{"formula": "In3TmSm2Se6", "sg": "C2/m, #12", "xc": "r²SCAN+rVV10", "volume of the unit cell [Å³]": 681.6, "number of atoms in the cell": 24}
{"formula": "NbZr2Si2", "sg": "P4/mbm, #127", "xc": "DFT (PBEsol)", "volume of the unit cell (10 atoms) [Å³]": 173.3}
{"formula": "Fe3Gd2Si5", "sg": "P4/mnc, #128", "xc": "DFT (r2SCAN)", "volume of the unit cell [Å³]": 594.4, "number of formula units Z": 4, "volume per atom [Å³]": 14.86}
{"formula": "Pt3PdGe8", "sg": "Pm-3m, #221", "xc": "DFT (r2SCAN)", "volume of the unit cell (Z = 1) [Å³]": 218.3, "volume per atom [Å³]": 18.19}
{"formula": "wurtzite InP", "sg": "P63mc", "xc": "GFN1-xTB (tight binding)", "volume of the unit cell [Å³]": 106.8, "number of formula units Z": 2, "volume per atom [Å³]": 26.71}
{"formula": "HgZnSeTe", "sg": "Pmm2", "xc": "DFT (PBEsol)", "volume of the unit cell [Å³]": 112.8, "number of formula units Z": 1}
{"formula": "PtMoHf2", "sg": "P4/mmm, #123", "xc": "optB88-vdW", "volume of the unit cell (4 atoms) [Å³]": 72.88, "volume per atom [Å³]": 18.22}
{"formula": "L21 AlCo2Zr", "xc": "EAM (force field)", "volume of the unit cell [Å³]": 239.2, "number of formula units Z": 4, "volume per atom [Å³]": 14.95}
{"formula": "rock-salt NaF", "sg": "Fm-3m", "xc": "PBE+D3(BJ)", "volume of the unit cell (8 atoms) [Å³]": 100.5}
{"formula": "ordered In0.4Al0.6Bi", "sg": "R3m, #160", "xc": "DFT (PBE)", "volume of the unit cell (hexagonal axes) [Å³]": 1073, "number of atoms in the cell": 30}
{"formula": "thortveitite (Sc2Si2O7)", "sg": "C2/m", "xc": "MACE-MPA-0 (machine-learned potential)", "volume of the unit cell (22 atoms) [Å³]": 261.1}
{"formula": "Cd3Pd(H2PO3)8·4H2O", "sg": "P1, #1", "xc": "r²SCAN+rVV10", "volume of the unit cell [Å³]": 640.6, "number of atoms in the cell": 64, "volume per atom [Å³]": 10.01}